| formula | symmetry | system | method | maximum p-type power factor (direction-averaged, from a model fitted to full matrix elements) [μW/(cm K²)] |
|---|---|---|---|---|
| SrSn3S4 | No. 160 | carriers: holes | a model fitted to full electron-phonon transport (PBEsol, on bands fitted to HSE06's, with spin-orbit coupling) | 5.1 |